Calculated properties

pyrochlore samarium stannate, V_O⁰ by HSE (remark: 4f moments left out) -> vacancy-induced change in total magnetic moment 0.00 μ_B
Co3Pd [P63/mmc], neutral Pd vacancy by r²SCAN -> vacancy-induced change in total magnetic moment 0.20 μ_B
hollandite-type BaO₁₂Ru₆, V_O⁰ by r²SCAN -> vacancy-induced change in total magnetic moment 1.01 μ_B
ilmenite-type MnNiO₃ [R-3], V_O⁰ by r²SCAN -> vacancy-induced change in total magnetic moment 2 μ_B
Na₂AlRhO₄ (sodium aluminum rhodium oxide) [C2/m], V_O⁰ by r²SCAN -> vacancy-induced change in total magnetic moment 0.00 μ_B
CaGaI₃ (calcium gallium iodide) [Pnma], V_Ga⁰ by r²SCAN -> vacancy-induced change in total magnetic moment 1 μ_B
Bi3SbTe6 [R3m], neutral Bi vacancy by r2SCAN+rVV10 (remark: unsure) -> vacancy-induced change in total magnetic moment 0.00 μ_B
Co3N [P6322], neutral N vacancy by r²SCAN -> vacancy-induced change in total magnetic moment 3.65 μ_B
Ni7Pt4Zn2In3N2 [P4/mmm], neutral N vacancy by r²SCAN -> vacancy-induced change in total magnetic moment 0.00 μ_B
AsGe₂Te₄ [C2/m], V_Ge⁰ by r2SCAN+rVV10 -> vacancy-induced change in total magnetic moment 0.00 μ_B
GaPaO₄ (gallium protactinium oxide) [I4₁/a], V_O⁰ by HSE -> vacancy-induced change in total magnetic moment 0.00 μ_B
La₂TiRuO₆ (lanthanum titanium ruthenium oxide) [P2₁/c], V_O⁰ by r²SCAN -> vacancy-induced change in total magnetic moment 0.00 μ_B
Ca₃CuAu₆Ge₄ (calcium copper gold germanide) [Imm2], V_Cu⁰ by r²SCAN -> vacancy-induced change in total magnetic moment 0.00 μ_B
Dy2InSe [Cmcm], neutral In vacancy by r²SCAN (remark: 4f moments left out) -> vacancy-induced change in total magnetic moment 0.00 μ_B
Y₄PtS₂ (yttrium platinum sulfide) [Cmcm], V_Y⁰ by r2SCAN+rVV10 -> vacancy-induced change in total magnetic moment -0.10 μ_B
MnFe14Al [Cmmm], neutral Fe vacancy by r²SCAN -> vacancy-induced change in total magnetic moment -1.29 μ_B